Calculated properties

Task: estimate the r²SCAN+rVV10 result for CPt3Te (Pc).
Answer: conventional cell volume 1073 Å³ and number of formula units Z 12

Task: estimate the r2SCAN result for face-centered cubic actinium.
Answer: conventional cell volume (4 atoms) 184.6 Å³ and volume per atom 46.16 Å³

Q: What does r2SCAN give for BaH8Mg2Rh (P-3m1)?
A: The conventional cell volume is 132.1 Å³ and the number of atoms in the cell is 12.

Q: What does r²SCANh give for LN-type zinc metatitanate?
A: The conventional cell volume (hexagonal axes, 30 atoms) is 305.1 Å³.

Q: What does r²SCAN+rVV10 give for AlAs2Y (Pnma)?
A: The conventional cell volume is 396.3 Å³ and the number of atoms in the cell is 16.

Task: estimate the r2SCAN result for B1 indium(III) nitride.
Answer: conventional cell volume (Z = 4) 101.3 Å³ and volume per atom 12.67 Å³

Q: What does r2SCAN give for CN4Ti5 (R-3m)?
A: The conventional cell volume (hexagonal axes, 30 atoms) is 288.3 Å³.

Task: estimate the HSE06 result for As2Ga3P (I-4m2).
Answer: conventional cell volume (Z = 2) 264.7 Å³

Task: estimate the PET-MAD-S 1.6 (machine-learned potential) result for PbTiO2S (P4/mmm).
Answer: conventional cell volume (Z = 1) 76.41 Å³

Task: estimate the HSE06 result for NdO8P2Sc (I-4m2).
Answer: conventional cell volume 285.8 Å³ and number of atoms in the cell 24

Task: estimate the SevenNet-l3i5 (machine-learned potential) result for AsGaInP (I2_12_12_1).
Answer: conventional cell volume 401.0 Å³ and number of formula units Z 4

Q: What does OFR2 give for IrRuSnTi (I-4m2)?
A: The conventional cell volume is 123.5 Å³, the number of formula units Z is 2 and the volume per atom is 15.43 Å³.

Q: What does PET-OMat-S (machine-learned potential) give for Fe3Pb4Ru (R3)?
A: The conventional cell volume (hexagonal axes) is 484.6 Å³ and the number of formula units Z is 3.

Task: estimate the PBE+U result for CsCoP3O9 (P1).
Answer: conventional cell volume (14 atoms) 236.9 Å³

Q: What does PBE0+SOC give for In2Al3GaAs4Sb2 (Cm)?
A: The conventional cell volume is 640.0 Å³, the number of formula units Z is 2 and the volume per atom is 26.67 Å³.

Q: What does PBEsol give for AgAu2InMg2Y3 (Amm2)?
A: The conventional cell volume (18 atoms) is 400.2 Å³ and the volume per atom is 22.23 Å³.